Compound, Space group, Functional, Result
NaHg2ScO4, C2/m, r2SCAN meta-GGA, large-polaron mass m_pol (electrons) 0.638 m_e; Fröhlich coupling constant for electrons 1.43; Eb of the large electron polaron 85.7 meV; Fröhlich coupling constant for holes 2.47; Eb of the large hole polaron 151.9 meV
TlAlO2, "R32, No. 155", "r²SCAN, with polar phonons by Feynman's polaron", large-polaron mass m_pol (electrons) 1.055 m_e; phonon-renormalized hole mass (Fröhlich polaron) 4.051 m_e
Ba2CaP2, "Ibam, No. 72", "r²SCAN, with polar phonons by Feynman's polaron", large-polaron mass m_pol (electrons) 0.473 m_e; phonon-renormalized hole mass (Fröhlich polaron) 0.575 m_e
potassium triselenide, "Cmc2_1, No. 36", r²SCAN+rVV10, large-polaron mass m_pol (electrons) 0.700 m_e; Fröhlich coupling constant for electrons 1.45; Eb of the large electron polaron 28.4 meV; Fröhlich coupling constant for holes 2.27; Eb of the large hole polaron 45.0 meV; average LO phonon energy 19 meV
Sr2ZnP2, "Pmmn, No. 59", "r²SCAN, with polar phonons by Feynman's polaron", large-polaron mass m_pol (electrons) 0.328 m_e
LiCdF3, "R3c, No. 161", "r²SCAN, with polar phonons by Feynman's polaron", large-polaron mass m_pol (electrons) 1.090 m_e
Bi2InO4Br, "P4/mmm, No. 123", "r²SCAN, with polar phonons by Feynman's polaron", large-polaron mass m_pol (electrons) 0.332 m_e
LiSrP, "P6_3/mmc, No. 194", r²SCAN+rVV10, large-polaron mass m_pol (electrons) 0.589 m_e; Fröhlich coupling constant for electrons 1.37; Eb of the large electron polaron 47.2 meV; Fröhlich coupling constant for holes 1.24; Eb of the large hole polaron 42.5 meV; average LO phonon energy 34 meV
Li2Cd2AsI3, "P-4m2, No. 115", "r²SCAN+rVV10, with polar phonons by Feynman's polaron", large-polaron mass m_pol (electrons) 0.269 m_e
Cd2SnSe4, "I-4, No. 82", "r²SCAN+rVV10, with polar phonons by Feynman's polaron", large-polaron mass m_pol (electrons) 0.144 m_e
gamma-copper(I) bromide, "F-43m, No. 216", "r²SCAN, with polar phonons by Feynman's polaron", large-polaron mass m_pol (electrons) 0.215 m_e; phonon-renormalized hole mass (Fröhlich polaron) 1.826 m_e